DFT results

AgCoF3 (R-3c), start: r²SCAN; DFT (r2SCAN); r2SCAN mean-field band gap underlying one-shot GW 0.95 eV